| crystal | symmetry | theory | remark | result |
|---|---|---|---|---|
| Cu2InAlTe4 | I-4 | r²SCAN with spin–orbit coupling | The undoped crystal's own electrons and holes change the coefficient by 10 μV/K or more up to 10¹⁸ per cm³ at 900 K, and the second set's often at heavier doping and lower temperature too. Those values hang on the gap, and on giving electrons and holes the same relaxation time. r2SCAN usually makes a gap too narrow. HSE06 gives these bands a gap of 1.34 eV | undoped Seebeck coefficient (600 K) -292 μV/K; undoped Seebeck coefficient (900 K) -161 μV/K |
| Bi4O4Se3 | Amm2 | r²SCAN with spin–orbit coupling | The undoped crystal's own electrons and holes change the coefficient by 10 μV/K or more up to 10¹⁹ per cm³ at 600 K and up to 10¹⁹ at 900 K, and the second set's often at heavier doping and lower temperature too. Those values hang on the gap, and on giving electrons and holes the same relaxation time. r2SCAN usually makes a gap too narrow. HSE06 gives these bands a gap of 0.71 eV | undoped Seebeck coefficient (300 K) 243 μV/K; undoped Seebeck coefficient (600 K) 139 μV/K; undoped Seebeck coefficient (900 K) 87 μV/K |
| MgCdSi2P4 | I-4 | r²SCAN with spin–orbit coupling | - | undoped Seebeck coefficient (900 K) -476 μV/K |
| Nb2Rh2GaSb | I-42d | HSE06 with spin–orbit coupling | - | undoped Seebeck coefficient (600 K) -246 μV/K; undoped Seebeck coefficient (900 K) -225 μV/K |
| Cu2ZnSnSe3S | P1 | r²SCAN with spin–orbit coupling | The undoped crystal's own electrons and holes change the coefficient by 10 μV/K or more up to 10¹⁸ per cm³ at 300 K, up to 10¹⁹ at 600 K and up to 10²⁰ at 900 K, and the second set's often at heavier doping and lower temperature too. Those values, of which some even have their sign reversed, hang on the gap, and on giving electrons and holes the same relaxation time. r2SCAN usually makes a gap too narrow. HSE06 gives these bands a gap of 0.86 eV | undoped Seebeck coefficient (third, 300 K) -259 μV/K; undoped Seebeck coefficient (third, 600 K) -124 μV/K; undoped Seebeck coefficient (third, 900 K) -73 μV/K |
| CaSn5Te6 | C2/m | r²SCAN with spin–orbit coupling | The undoped crystal's own electrons and holes change the coefficient by 10 μV/K or more up to 10¹⁸ per cm³ at 600 K and up to 10¹⁹ at 900 K, and the second set's often at heavier doping and lower temperature too. Those values hang on the gap, and on giving electrons and holes the same relaxation time. r2SCAN usually makes a gap too narrow. HSE06 gives these bands a gap of 0.51 eV | undoped Seebeck coefficient (best conducting, 300 K) 181 μV/K; undoped Seebeck coefficient (best conducting, 600 K) 83 μV/K; undoped Seebeck coefficient (best conducting, 900 K) 25 μV/K; undoped Seebeck coefficient (second, 300 K) 70 μV/K; undoped Seebeck coefficient (second, 600 K) 109 μV/K; undoped Seebeck coefficient (second, 900 K) 2 μV/K |
| Sr3Bi2 | R-3 | r²SCAN with spin–orbit coupling | The undoped crystal's own electrons and holes change the coefficient by 10 μV/K or more up to 10¹⁸ per cm³ at 300 K, up to 10¹⁹ at 600 K and up to 10¹⁹ at 900 K, and the second set's often at heavier doping and lower temperature too. Those values hang on the gap, and on giving electrons and holes the same relaxation time. r2SCAN usually makes a gap too narrow. HSE06 gives these bands a gap of 0.25 eV | undoped Seebeck coefficient (300 K) 93 μV/K; undoped Seebeck coefficient (600 K) 83 μV/K; undoped Seebeck coefficient (900 K) 100 μV/K |
| ordered CdSe0.5S0.5 | I-42d | r²SCAN with spin–orbit coupling | - | undoped Seebeck coefficient (a, 900 K) -502 μV/K; undoped Seebeck coefficient (c, 900 K) -496 μV/K |
| DyPdSb | P63mc | HSE | - | undoped Seebeck coefficient (a, 300 K) 0 μV/K; undoped Seebeck coefficient (a, 600 K) 11 μV/K; undoped Seebeck coefficient (a, 900 K) 20 μV/K; undoped Seebeck coefficient (c, 300 K) -65 μV/K; undoped Seebeck coefficient (c, 600 K) -71 μV/K; undoped Seebeck coefficient (c, 900 K) -70 μV/K |
| hexagonal zinc telluride | P63mc | r²SCAN with spin–orbit coupling | - | undoped Seebeck coefficient (900 K) -547 μV/K |
| YPtGe2 | Immm | r²SCAN with spin–orbit coupling | The undoped crystal's own electrons and holes change the coefficient by 10 μV/K or more up to 10²¹ per cm³ at 300 K, up to 10²¹ at 600 K and up to 10²¹ at 900 K, and the second set's often at heavier doping and lower temperature too. Those values hang on the overlap, and on giving electrons and holes the same relaxation time. HSE06 gives these bands no gap | undoped Seebeck coefficient (a, 300 K) 8 μV/K; undoped Seebeck coefficient (a, 600 K) 14 μV/K; undoped Seebeck coefficient (a, 900 K) 19 μV/K; undoped Seebeck coefficient (b, 300 K) 8 μV/K; undoped Seebeck coefficient (b, 600 K) 8 μV/K; undoped Seebeck coefficient (b, 900 K) 7 μV/K |
| Cu3VTe3Se | R3m | r²SCAN with spin–orbit coupling | The undoped crystal's own electrons and holes change the coefficient by 10 μV/K or more up to 10¹⁸ per cm³ at 600 K and up to 10¹⁹ at 900 K, and the second set's often at heavier doping and lower temperature too. Those values hang on the gap, and on giving electrons and holes the same relaxation time. r2SCAN usually makes a gap too narrow. HSE06 gives these bands a gap of 1.03 eV | undoped Seebeck coefficient (a, 600 K) 368 μV/K; undoped Seebeck coefficient (a, 900 K) 265 μV/K; undoped Seebeck coefficient (c, 600 K) 330 μV/K; undoped Seebeck coefficient (c, 900 K) 283 μV/K |
| BaCa2Sb2 | P-3m1 | r²SCAN with spin–orbit coupling | The undoped crystal's own electrons and holes change the coefficient by 10 μV/K or more up to 10¹⁸ per cm³ at 900 K, and the second set's often at heavier doping and lower temperature too. Those values hang on the gap, and on giving electrons and holes the same relaxation time. r2SCAN usually makes a gap too narrow. HSE06 gives these bands a gap of 1.62 eV | undoped Seebeck coefficient (900 K) -571 μV/K |
| CaLaCuSe2S | Cmcm | r²SCAN with spin–orbit coupling | - | undoped Seebeck coefficient (a, 900 K) -510 μV/K; undoped Seebeck coefficient (b, 900 K) -242 μV/K; undoped Seebeck coefficient (c, 900 K) -451 μV/K |
| ordered Sn0.2Ge0.8Te0.8Se0.2 | R3m | r²SCAN with spin–orbit coupling | The undoped crystal's own electrons and holes change the coefficient by 10 μV/K or more up to 10¹⁸ per cm³ at 600 K and up to 10¹⁹ at 900 K, and the second set's often at heavier doping and lower temperature too. Those values hang on the gap, and on giving electrons and holes the same relaxation time. r2SCAN usually makes a gap too narrow. HSE06 gives these bands a gap of 0.61 eV | undoped Seebeck coefficient (a, 300 K) 197 μV/K; undoped Seebeck coefficient (a, 600 K) 80 μV/K; undoped Seebeck coefficient (a, 900 K) 40 μV/K |
| Hf2ZrNiPd3As4 | Pm | HSE06 with spin–orbit coupling | - | undoped Seebeck coefficient (third, 300 K) -18 μV/K; undoped Seebeck coefficient (third, 600 K) -28 μV/K; undoped Seebeck coefficient (third, 900 K) -37 μV/K |
| cuprous oxide (Cu2O) | P21/m | r²SCAN with spin–orbit coupling | The undoped crystal's own electrons and holes change the coefficient by 10 μV/K or more up to 10²⁰ per cm³ at 300 K, up to 10²⁰ at 600 K and up to 10²¹ at 900 K, and the second set's often at heavier doping and lower temperature too. Those values, of which some even have their sign reversed, hang on the overlap, and on giving electrons and holes the same relaxation time. r2SCAN can close a real gap. HSE06 gives these bands a gap of 0.35 eV | undoped Seebeck coefficient (best conducting, 300 K) -21 μV/K; undoped Seebeck coefficient (best conducting, 600 K) -34 μV/K; undoped Seebeck coefficient (best conducting, 900 K) -35 μV/K; undoped Seebeck coefficient (second, 300 K) 21 μV/K; undoped Seebeck coefficient (second, 600 K) 14 μV/K; undoped Seebeck coefficient (second, 900 K) 0 μV/K |
| famatinite (Cu3SbS4) | - | HSE06 with spin–orbit coupling | - | undoped Seebeck coefficient (300 K) -246 μV/K; undoped Seebeck coefficient (600 K) -59 μV/K; undoped Seebeck coefficient (900 K) 1 μV/K |
| bismuth diselenide (BiSe2) | C2/m | r²SCAN with spin–orbit coupling | The undoped crystal's own electrons and holes change the coefficient by 10 μV/K or more up to 10¹⁸ per cm³ at 600 K and up to 10¹⁹ at 900 K, and the second set's often at heavier doping and lower temperature too. Those values hang on the gap, and on giving electrons and holes the same relaxation time. r2SCAN usually makes a gap too narrow. HSE06 gives these bands a gap of 0.99 eV | undoped Seebeck coefficient (best conducting, 600 K) -112 μV/K; undoped Seebeck coefficient (best conducting, 900 K) -94 μV/K; undoped Seebeck coefficient (second, 600 K) -378 μV/K; undoped Seebeck coefficient (second, 900 K) -288 μV/K; undoped Seebeck coefficient (third, 600 K) -275 μV/K; undoped Seebeck coefficient (third, 900 K) -19 μV/K |
| alpha-tantalum hemicarbide | - | HSE06 with spin–orbit coupling | - | undoped Seebeck coefficient (300 K) -33 μV/K; undoped Seebeck coefficient (600 K) -60 μV/K; undoped Seebeck coefficient (900 K) -78 μV/K |
| anti-Ruddlesden-Popper Ba4Sb2O | - | r²SCAN with spin–orbit coupling | The undoped crystal's own electrons and holes change the coefficient by 10 μV/K or more up to 10¹⁸ per cm³ at 900 K, and the second set's often at heavier doping and lower temperature too. Those values hang on the gap, and on giving electrons and holes the same relaxation time. r2SCAN usually makes a gap too narrow. HSE06 gives these bands a gap of 0.95 eV | undoped Seebeck coefficient (600 K) -137 μV/K; undoped Seebeck coefficient (900 K) -142 μV/K |
| AgAlTeS | I212121 | r²SCAN with spin–orbit coupling | - | undoped Seebeck coefficient (900 K) -576 μV/K |
| 2H-molybdenum diselenide | P63/mmc | r²SCAN with spin–orbit coupling | The undoped crystal's own electrons and holes change the coefficient by 10 μV/K or more up to 10¹⁸ per cm³ at 900 K, and the second set's often at heavier doping and lower temperature too. Those values hang on the gap, and on giving electrons and holes the same relaxation time. r2SCAN usually makes a gap too narrow. HSE06 gives these bands a gap of 1.46 eV | undoped Seebeck coefficient (600 K) -136 μV/K; undoped Seebeck coefficient (900 K) -58 μV/K |
| Y4C7 | P21/c | HSE06 with spin–orbit coupling | - | undoped Seebeck coefficient (third, 300 K) -86 μV/K; undoped Seebeck coefficient (third, 600 K) -26 μV/K; undoped Seebeck coefficient (third, 900 K) 24 μV/K |